PBEsol+SOC gives Cs2Na2HgAs2 (R-3m) a unit cell volume (hexagonal axes, Z = 3) of 775.0 Å³ and a volume per atom of 36.91 Å³.
DFT (PBE) gives SnSi<sub>2</sub>Ge (P3m1) a unit-cell volume of 100.5 Å³, a number of atoms in the cell of 4 and a volume per atom of 25.13 Å³.
EAM (force field) gives ZrTa2 (I4/mmm) a conventional cell volume (Z = 2) of 116.3 Å³.
PET-OMAD-S (machine-learned potential) predicts that NaLiBa<sub>5</sub>CaN<sub>2</sub> (Amm2) has a volume of the conventional unit cell of 759.7 Å³ and a number of formula units Z of 2.
r2SCAN+rVV10 predicts that MgCl<sub>2</sub>·2H<sub>2</sub>O (C2/m) has a unit cell volume (Z = 2) of 218.7 Å³.
r2SCAN meta-GGA gives SrCa2Pd2Pt7 (R-3m) a volume of the unit cell (hexagonal axes) of 668.2 Å³, a number of atoms in the cell of 36 and a volume per atom of 18.56 Å³.
r2SCAN meta-GGA predicts that LiTi<sub>5</sub>Sb<sub>3</sub> (P6<sub>3</sub>/mcm) has a unit cell volume of 322.2 Å³, a number of atoms in the cell of 18 and a volume per atom of 17.90 Å³.
PBE+U predicts that Cs<sub>2</sub>KCr<sub>2</sub>F<sub>9</sub> (P6<sub>3</sub>/mmc) has a conventional cell volume of 520.0 Å³ and a number of formula units Z of 2.
r2SCAN meta-GGA predicts that Na<sub>2</sub>LuScSeS<sub>3</sub> (Pm) has a volume of the conventional unit cell (8 atoms) of 172.5 Å³ and a volume per atom of 21.57 Å³.
LAK gives LiMgP (P-43m) a volume of the conventional unit cell (Z = 4) of 218.3 Å³ and a volume per atom of 18.19 Å³.
r2SCAN meta-GGA gives HfNiRhAl (F-43m) a unit cell volume of 235.2 Å³ and a number of atoms in the cell of 16.
PBE+D3(BJ) predicts that PrBiSe<sub>2</sub>Cl<sub>2</sub> (P4mm) has a conventional cell volume (Z = 1) of 145.6 Å³.